crystal  symmetry  method  result
ZrRuGa2  P21/m  r²SCAN  Zr-site Vzz -6.39 ×10²¹ V/m²; quadrupole asymmetry parameter for zirconium 0.97; magnitude of CQ(Zr) 27.2 MHz; highest nuclear quadrupole resonance frequency of zirconium 7.22 MHz; Ru-site Vzz 5.07 ×10²¹ V/m²; quadrupole asymmetry parameter for ruthenium 0.65
trigonal CdNiIO6  P-31c, no. 163  r²SCAN  I-site Vzz 3.86 ×10²¹ V/m²; quadrupole asymmetry parameter for iodine 0.47; magnitude of CQ(I) 64.3 MHz; highest nuclear quadrupole resonance frequency of iodine 18.5 MHz; O-site Vzz -13.9 ×10²¹ V/m²; quadrupole asymmetry parameter for oxygen 0.80
tetragonal CaMnFeGe2  I-4m2, no. 119  r²SCAN  Ca-site Vzz -0.92 ×10²¹ V/m²; quadrupole asymmetry parameter for calcium 0.00; magnitude of CQ(Ca) 0.904 MHz; highest nuclear quadrupole resonance frequency of calcium 0.194 MHz; Mn-site Vzz 0.71 ×10²¹ V/m²; quadrupole asymmetry parameter for manganese 0.00
Ba2Ag3Al5  Ibam  r²SCAN  Ba-site Vzz 2.81 ×10²¹ V/m²; quadrupole asymmetry parameter for barium 0.03; magnitude of CQ(Ba) 16.1 MHz; highest nuclear quadrupole resonance frequency of barium 8.03 MHz
monoclinic C3H6Cl4CuN2O  P21/c, no. 14  r²SCAN+rVV10  Cu-site Vzz -15.3 ×10²¹ V/m²; quadrupole asymmetry parameter for copper 0.10; magnitude of CQ(Cu) 81.5 MHz; highest nuclear quadrupole resonance frequency of copper 40.8 MHz; O-site Vzz -12.7 ×10²¹ V/m²; quadrupole asymmetry parameter for oxygen 0.75
CaLa2Au3  Cmmm  r²SCAN  Ca-site Vzz 0.65 ×10²¹ V/m²; quadrupole asymmetry parameter for calcium 0.17; magnitude of CQ(Ca) 0.644 MHz; highest nuclear quadrupole resonance frequency of calcium 0.138 MHz; La-site Vzz 3.54 ×10²¹ V/m²; quadrupole asymmetry parameter for lanthanum 0.41
ThPSe  P4/nmm  r²SCAN  Se-site Vzz -4.76 ×10²¹ V/m²; quadrupole asymmetry parameter for selenium 0.00
CaMnNb2N4  Cmcm  r²SCAN  Ca-site Vzz 3.31 ×10²¹ V/m²; quadrupole asymmetry parameter for calcium 0.34; magnitude of CQ(Ca) 3.27 MHz; highest nuclear quadrupole resonance frequency of calcium 0.692 MHz; Mn-site Vzz -2.44 ×10²¹ V/m²; quadrupole asymmetry parameter for manganese 0.22
orthorhombic InTa2S4  Imm2, no. 44  r²SCAN  In-site Vzz 3.13 ×10²¹ V/m²; quadrupole asymmetry parameter for indium 0.01; magnitude of CQ(In) 58.5 MHz; highest nuclear quadrupole resonance frequency of indium 9.75 MHz; Ta-site Vzz -9.21 ×10²¹ V/m²; quadrupole asymmetry parameter for tantalum 0.02
ScMoO4  Pbcn  r²SCAN+U  Sc-site Vzz 3.16 ×10²¹ V/m²; quadrupole asymmetry parameter for scandium 0.63; magnitude of CQ(Sc) 16.8 MHz; highest nuclear quadrupole resonance frequency of scandium 3.46 MHz; Mo-site Vzz -8.56 ×10²¹ V/m²; quadrupole asymmetry parameter for molybdenum 0.40
Hf3Zr3CrBi2  P-62m  r²SCAN  Hf-site Vzz -6.31 ×10²¹ V/m²; quadrupole asymmetry parameter for hafnium 0.46; magnitude of CQ(Hf) 514 MHz; highest nuclear quadrupole resonance frequency of hafnium 108 MHz; Zr-site Vzz -7.49 ×10²¹ V/m²; quadrupole asymmetry parameter for zirconium 0.65
KTlO  C2/m  r²SCAN  O-site Vzz -1.76 ×10²¹ V/m²; quadrupole asymmetry parameter for oxygen 0.03; magnitude of CQ(O) 1.09 MHz; highest nuclear quadrupole resonance frequency of oxygen 0.326 MHz
hexagonal Hf3Fe2Zn3  P-62m, no. 189  r²SCAN  Zn-site Vzz 4.66 ×10²¹ V/m²; quadrupole asymmetry parameter for zinc 0.86; magnitude of CQ(Zn) 13.7 MHz; highest nuclear quadrupole resonance frequency of zinc 3.72 MHz
Sr2La2MgMnO8  P4/mmm  r²SCAN+U  Mn-site Vzz -3.16 ×10²¹ V/m²; quadrupole asymmetry parameter for manganese 0.00; magnitude of CQ(Mn) 25.2 MHz; highest nuclear quadrupole resonance frequency of manganese 7.56 MHz
tetragonal Rh4Pd2Sn2B  I4/mmm, no. 139  r²SCAN  Rh-site Vzz -5.18 ×10²¹ V/m²; quadrupole asymmetry parameter for rhodium 0.00; Pd-site Vzz -4.44 ×10²¹ V/m²; quadrupole asymmetry parameter for palladium 0.00; magnitude of CQ(Pd) 70.9 MHz; highest nuclear quadrupole resonance frequency of palladium 21.3 MHz
monoclinic Rb2PuSbTe4  P2/m, no. 10  r²SCAN+rVV10  Sb-site Vzz -3.09 ×10²¹ V/m²; quadrupole asymmetry parameter for antimony 0.59; magnitude of CQ(Sb) 40.6 MHz; highest nuclear quadrupole resonance frequency of antimony 11.5 MHz